Calculations on trigonal ordered Mg<sub>0.5</sub>Zn<sub>0.5</sub>O (P3m1, #156) (uniaxially strained by +4.5% along [0001]) with GGA-PBEsol yield an electron effective mass of 0.24 m0.
With optB88-vdW, we obtain for Cd2AsCl (R3m) a min. optical phonon freq. at Γ (imag. as negative) of 20.76 cm-1.